r2SCAN meta-GGA predicts that intermetallic CaPd3 [R-3m] has a real permittivity ε′ at 633 nm of -8.8 and a dielectric loss factor ε″ at 633 nm wavelength of 19.
r2SCAN meta-GGA gives intermetallic Ni5RuGa6 [Cmmm] a real permittivity ε′ at 633 nm of -1.9 and a dielectric loss factor ε″ at 633 nm wavelength of 13.